r²SCAN run on MoNi7 (P-6m2) finished: net magnetic moment μ = 0.00 Bohr magnetons per atom
r²SCAN run on α-Sr2V2O7 (P-1) finished: rms vibrational amplitude of strontium along a single axis at T = 298 K = 0.103 Å, rms vibrational amplitude of vanadium along a single axis at T = 298 K = 0.087 Å, rms vibrational amplitude of oxygen along a single axis at T = 298 K = 0.115 Å